DFT results

crystal, symmetry, system, method, energy relative to the Fm-3m ordering [meV atom⁻¹]
Ba2O6SnTi, "P4/mmm, #123", "P4/mmm configuration, 33% heteroatomic pairs", RPA@r²SCAN, 11.74